C3H9ISn in No. 11 by rVV10 -> cell volume (Z = 2) 369.5 Å³
LiCuPuSe3 in Cmcm by DFT (r2SCAN) -> volume of the unit cell 551.3 Å³, number of formula units Z 4
Ba2Ga7Sn in No. 115 by optPBE-vdW -> cell volume V 247.0 Å³, number of formula units Z 1
La3GaO in No. 123 by hybrid DFT (HSE06) -> unit-cell volume (Z = 1) 123.1 Å³
GeBi2Se2Te2 in No. 44 by PET-OMAD-S (machine-learned potential) -> unit-cell volume 420.0 Å³, number of formula units Z 2, volume per atom 30.00 Å³
Cs2Rb2OAt2 in I4/mmm by PET-MAD-S 1.6 (machine-learned potential) -> unit cell volume (14 atoms) 661.9 Å³
AlCrV2O6 in No. 146 by r2SCAN+U -> unit cell volume (hexagonal axes) 288.9 Å³, number of atoms in the cell 30
Ta2NbMo3 in No. 123 by DFT (r2SCAN) -> unit cell volume 100.1 Å³, number of formula units Z 1